Computed values

Ir2RuSi (Pnma, No. 62) by r2SCAN meta-GGA -> unit-cell volume (16 atoms) 217.3 Å³
Nb4CAs3 (Pmmm, No. 47) by SevenNet-0 (machine-learned potential) -> unit-cell volume (8 atoms) 130.4 Å³